Calculated properties

formula & space group & system & method & lowest zone-centre optic mode frequency (negative when imaginary) [cm^-1] \\
\hline
CGe3PbSi3 & #38 & +1.5% biaxial strain in the (010) plane & DFT (r2SCAN) & 51.14 \\